DFT results

a Fe4Th3CeSi4(001) slab in P4mm was studied in RPBE (remark: on the Th side of (001), next to Fe, Si and Th), where its RPBE dissociative adsorption energy of N2 (adjacent fragments) equals -1.06 eV.